First-principles data

Crystal  Space group  Method  Result
Rb3CdNi2F9  P-3m1  r2SCAN+U shifted to the HSE06 gap  direct absorption onset at α = 1 μm⁻¹ 6.16 eV; calculated absorption onset relative to the band gap 0.15 eV; direct absorption onset at α = 10 μm⁻¹ 6.53 eV; α at 589 nm (direct transitions only) 0.00 per μm; η_max of an ideal 0.5 μm thick solar cell (direct transitions only) 0.0 %
CdZn2(BO3)2  P1  r2SCAN shifted to the HSE06 gap  direct absorption onset at α = 1 μm⁻¹ 4.85 eV; calculated absorption onset relative to the band gap 0.77 eV; direct absorption onset at α = 10 μm⁻¹ 6.12 eV; α at 589 nm (direct transitions only) 0.00 per μm; η_max of an ideal 0.5 μm thick solar cell (direct transitions only) 0.0 %
MnFe(PO4)2  Pmn21  r2SCAN+U shifted to the HSE06 gap  direct absorption onset at α = 1 μm⁻¹ 3.05 eV; calculated absorption onset relative to the band gap 0.00 eV; α at 589 nm (direct transitions only) 0.00 per μm; η_max of an ideal 0.5 μm thick solar cell (direct transitions only) 3.4 %
Li(NH3)At  P21  r2SCAN shifted to the HSE06 gap + spin-orbit coupling  direct absorption onset at α = 1 μm⁻¹ 3.48 eV; calculated absorption onset relative to the band gap 0.06 eV; direct absorption onset at α = 10 μm⁻¹ 4.46 eV; α at 589 nm (direct transitions only) 0.00 per μm; η_max of an ideal 0.5 μm thick solar cell (direct transitions only) 1.4 %
SrAg2MnCl6  R-3  r2SCAN+U+rVV10 shifted to the HSE06 gap  direct absorption onset at α = 1 μm⁻¹ 5.23 eV; calculated absorption onset relative to the band gap 0.72 eV; direct absorption onset at α = 10 μm⁻¹ 6.24 eV; α at 589 nm (direct transitions only) 0.00 per μm; η_max of an ideal 0.5 μm thick solar cell (direct transitions only) 0.0 %
Na2Ti9O19  C2/m  r2SCAN shifted to the HSE06 gap  direct absorption onset at α = 1 μm⁻¹ 4.30 eV; calculated absorption onset relative to the band gap 0.46 eV; direct absorption onset at α = 10 μm⁻¹ 4.54 eV; α at 589 nm (direct transitions only) 0.00 per μm; η_max of an ideal 0.5 μm thick solar cell (direct transitions only) 0.0 %
C12H7Cl3  P-1  r2SCAN+rVV10 shifted to the HSE06 gap  direct absorption onset at α = 1 μm⁻¹ 4.19 eV; calculated absorption onset relative to the band gap 0.27 eV; direct absorption onset at α = 10 μm⁻¹ 4.25 eV; α at 589 nm (direct transitions only) 0.00 per μm; η_max of an ideal 0.5 μm thick solar cell (direct transitions only) 0.0 %
MnHfF6  R-3  r2SCAN+U shifted to the HSE06 gap  direct absorption onset at α = 1 μm⁻¹ 6.62 eV; calculated absorption onset relative to the band gap 0.39 eV; direct absorption onset at α = 10 μm⁻¹ 6.81 eV; α at 589 nm (direct transitions only) 0.00 per μm; η_max of an ideal 0.5 μm thick solar cell (direct transitions only) 0.0 %
Cs2LiCuCl4  Fddd  r2SCAN+rVV10 shifted to the HSE06 gap  direct absorption onset at α = 1 μm⁻¹ 4.74 eV; calculated absorption onset relative to the band gap 0.29 eV; direct absorption onset at α = 10 μm⁻¹ 5.76 eV; α at 589 nm (direct transitions only) 0.00 per μm; η_max of an ideal 0.5 μm thick solar cell (direct transitions only) 0.0 %
Rb2SrP2O6  C2/m  r2SCAN shifted to the HSE06 gap  direct absorption onset at α = 1 μm⁻¹ 6.83 eV; calculated absorption onset relative to the band gap 0.64 eV; direct absorption onset at α = 10 μm⁻¹ 7.45 eV; α at 589 nm (direct transitions only) 0.00 per μm; η_max of an ideal 0.5 μm thick solar cell (direct transitions only) 0.0 %
corundum-type Ga2O3  -  r2SCAN shifted to the HSE06 gap  direct absorption onset at α = 1 μm⁻¹ 4.88 eV; calculated absorption onset relative to the band gap 0.25 eV; direct absorption onset at α = 10 μm⁻¹ 5.69 eV; α at 589 nm (direct transitions only) 0.00 per μm; η_max of an ideal 0.5 μm thick solar cell (direct transitions only) 0.0 %
CaB2S4  Cc  r2SCAN shifted to the HSE06 gap  direct absorption onset at α = 1 μm⁻¹ 3.84 eV; calculated absorption onset relative to the band gap 0.29 eV; direct absorption onset at α = 10 μm⁻¹ 4.18 eV; α at 589 nm (direct transitions only) 0.00 per μm; η_max of an ideal 0.5 μm thick solar cell (direct transitions only) 0.2 %